compound	symmetry	system	functional	elastic strain energy [meV atom⁻¹]	average in-plane normal stress (+ tensile, − compressive) [GPa]
In2AlP2As	I-4m2	+1.6% biaxial strain in the (001) plane, other dimensions held	PET-OMAD-S+D3(BJ) (machine-learned potential)	5.798	2.345